Calculations on Rb2CuGaBr6 in I4/m with r2SCAN+rVV10 yield a net magnetic moment of 0.00 μB/formula unit.
With r2SCAN+U, we obtain for MnBiSbO6 in #163 a magnetic moment of 0.00 μB per formula unit.
With r2SCAN+U, we obtain for Sn2MnO6 in #136 a net magnetic moment of 3.00 μB/formula unit.
Calculations on InCu2BS4 in #82 with r2SCAN+rVV10 yield a total spin moment per formula unit of 0.00 μB.
With r2SCAN+rVV10, we obtain for Ca2La2O2S3 in R-3m a net magnetic moment of 0.00 μB per formula unit.
With DFT-r2SCAN, we obtain for PtBaF5 in #2 a total spin moment per formula unit of 0.00 μB.
Calculations on YCuS2 in Pnma with r2SCAN+D4 yield a total magnetic moment of 0.00 μB/formula unit.
Calculations on PdFe3Li3O8 in #166 with DFT (LDA) (remark: another spin order may be lower) yield a total magnetic moment per formula unit of 13.42 μB.
Calculations on Fe3LaSrO7 in #35 with PBE+U (remark: other calculations of this phase find no net moment) yield a magnetic moment of 5.00 μB/formula unit.
Calculations on AlIn7Sb8 in #216 with DFT-HSE06 yield a total magnetic moment of 0.00 μB/formula unit.
Calculations on CsCo24Ge26 in Pm with DFT-r2SCAN (remark: the magnetic order is undecided) yield a magnetic moment per formula unit of 3.01 μB.
Calculations on Ga16InZr31 in #42 with DFT-r2SCAN yield a magnetic moment of 0.00 μB per formula unit.
With r2SCAN+rVV10, we obtain for K4BeAs2 in R-3m a total magnetic moment of 0.00 μB/formula unit.
With r2SCAN+rVV10, we obtain for GaMgLa in #189 a total magnetic moment per formula unit of 0.00 μB.
Calculations on Mg2K2TeO6 in #12 with DFT-r2SCAN yield a magnetic moment of 0.00 μB/formula unit.
With DFT-PBEsol, we obtain for NbZrC in #62 a total spin moment of 0.00 μB per formula unit.
With PBE+D3(BJ), we obtain for MoVS2Se2 in P3m1 (remark: another spin order may be lower) a total spin moment of 0.75 μB/formula unit.
Calculations on KTh2V3O12 in Fddd with DFT-r2SCAN yield a net magnetic moment of 0.00 μB per formula unit.
Calculations on Pt3Fe13 in #38 with DFT-r2SCAN yield a magnetic moment of 38.38 μB/formula unit.
Calculations on Ti4CoPd in P4/mmm with DFT (LDA) yield a magnetic moment per formula unit of 0.00 μB.
Calculations on TaTiHf2Pb2SrKS12 in #6 with DFT-r2SCAN yield a total magnetic moment of 0.00 μB/formula unit.
Calculations on Ga2HgSe2 in #187 with r2SCAN+rVV10 yield a net moment of 0.00 μB/formula unit.
Calculations on A-type Pr2O3 in P-3m1 with r2SCAN+rVV10 (remark: 4f moments left out) yield a magnetic moment of 0.00 μB per formula unit.
With HISS, we obtain for MgCrRh4Ga2 in P4/mmm a total magnetization of 0.00 μB per formula unit.
Calculations on Al2Sr3Ge2 in #71 with DFT-r2SCAN yield a total spin moment of 0.00 μB/formula unit.
Calculations on Ca3O2 in #164 with DFT-r2SCAN yield a total spin moment per formula unit of 0.00 μB.
With DFT-PBE, we obtain for Pt2ErSi in #166 (remark: 4f moments left out) a magnetic moment of 0.00 μB per formula unit.
Calculations on Mo4Ti2HfIn2S14 in #4 with DFT-r2SCAN (remark: the magnetic order is undecided) yield a total magnetic moment of 0.00 μB/formula unit.
With DFT-r2SCAN, we obtain for BaLa2Nb2WO12 in C2/c a magnetic moment of 0.00 μB per formula unit.
Calculations on Pd9Mn2Zr in #123 with WC (remark: another spin order may be lower) yield a total magnetic moment per formula unit of 8.43 μB.
Calculations on CoCu3 in Pmmn with DFT-PBEsol (remark: not the ground state) yield a net magnetic moment of 1.50 μB/formula unit.
Calculations on Fe2BaO4 in #36 with DFT-r2SCAN yield a net magnetic moment of 0.00 μB/formula unit.